{"formula": "rhombohedral ordered Mo1.5W1.5Si", "sg": "No. 155", "case": "(0001)-plane biaxial strain: -1%", "xc": "SevenNet-l3i5 (machine-learned potential)", "atomic volume [A^3/atom]": 15.1}
{"formula": "cubic Sc2RhPt", "sg": "No. 225", "xc": "r²SCAN", "atomic volume [A^3/atom]": 17.1}
{"formula": "MoNi9As2", "sg": "P4/mmm", "xc": "GGA-PBEsol", "atomic volume [A^3/atom]": 11.3}
{"formula": "triclinic SnHfSiGeO7", "sg": "No. 1", "case": "uniaxial [001] strain of -3.6%", "xc": "r²SCAN", "atomic volume [A^3/atom]": 12.9}